Computed values

AgCrCuFeO4 (R3m, no. 160) by r2SCAN+U (remark: the magnetic order is undecided) => maximum atomic magnetic moment μ_max 4.00 Bohr magnetons, saturation magnetization 0.25 T, energy of the lowest non-ferromagnetic order relative to the ferromagnetic state -3 meV per magnetic atom
Mn7Zr5 (P-1, no. 2) by DFT-r2SCAN => zirconium 4d occupation number per atom 3.3, Zr 4d-band center vs. E_F (occupied states) -1.57 eV, manganese 3d occupation number per atom 5.6, Mn 3d-band center vs. E_F (occupied states) -2.86 eV
AgS4ScZr (Imma, no. 74) by DFT-r2SCAN => rms displacement of Zr along the a axis at 298 K 0.094 Å, √⟨u_b²⟩ of Zr at 298 K 0.114 Å, rms thermal displacement of Zr atoms parallel to c at 298 K 0.098 Å, rms displacement of S along the a axis at 298 K 0.096 Å, √⟨u_b²⟩ of S at 298 K 0.100 Å, rms thermal displacement of S atoms parallel to c at 298 K 0.095 Å
Sc5IrNi4 (P4/mmm), (110) surface, 8.8 Å film by vdW-DF2 => density of states within about 0.2 eV of the Fermi energy 0.613 states/eV per atom